DFT (PBEsol) predicts that ordered Ga₀.₆Al₀.₄P₀.₂As₀.₈ (R3m) (-2.4% [112̄0] uniaxial strain) (remark: without LO-TO splitting) has a highest Γ-point phonon frequency of 381 cm⁻¹. SevenNet-0 (machine-learned potential) gives Lu3ZnN (P4/mmm) (remark: without LO-TO splitting) a highest Γ-point phonon frequency of 351 cm⁻¹. r²SCAN+rVV10 predicts that cesium diiodobromide (Pnma) (remark: without LO-TO splitting) has a highest Γ-point phonon frequency of 166 cm⁻¹. PET-OMAD-S (machine-learned potential) gives half-Heusler HfCoBi (remark: without LO-TO splitting) a highest Γ-point phonon frequency of 217 cm⁻¹. DFT (r2SCAN) gives KPtIO6 (P312) (remark: without LO-TO splitting) a highest Γ-point phonon frequency of 669 cm⁻¹. hybrid DFT (HSE06) gives Ag₂ZnGa₂ (P3̄m1) (remark: without LO-TO splitting) a highest Γ-point phonon frequency of 208 cm⁻¹. HISS+SOC gives titanium monosulphide (P6̄m2) (remark: without LO-TO splitting) a highest Γ-point phonon frequency of 405 cm⁻¹. MACE-MPA-0 (machine-learned potential) gives scandium orthotantalate (Cmmm) (remark: without LO-TO splitting) a highest Γ-point phonon frequency of 774 cm⁻¹. MACE-MPA-0 (machine-learned potential) predicts that Ni₄Ag₄Ge (I4/mmm) (remark: without LO-TO splitting) has a highest Γ-point phonon frequency of 201 cm⁻¹. DFT (PBEsol) predicts that Zn₆Si₂NF (Fm3̄m) (remark: without LO-TO splitting) has a highest Γ-point phonon frequency of 427 cm⁻¹. DFT (r2SCAN) predicts that La2GeS5 (P21/c) (remark: without LO-TO splitting) has a highest Γ-point phonon frequency of 431 cm⁻¹. DFT (PBEsol) predicts that Ti₄N (Cmmm) (remark: without LO-TO splitting) has a highest Γ-point phonon frequency of 611 cm⁻¹. DFT (r2SCAN) gives Nd₃CuSnS₇ (P6₃) (remark: without LO-TO splitting) a highest Γ-point phonon frequency of 384 cm⁻¹. MACE-MPA-0 (machine-learned potential) gives Hf2V2N3 (I4/mmm) (remark: without LO-TO splitting) a highest Γ-point phonon frequency of 713 cm⁻¹. PET-OMat-S (machine-learned potential) gives Au₄Cu (I4/mmm) (remark: without LO-TO splitting) a highest Γ-point phonon frequency of 183 cm⁻¹. DFT (r2SCAN) gives SrCu(SO4)2 (P-1) (remark: without LO-TO splitting) a highest Γ-point phonon frequency of 1172 cm⁻¹.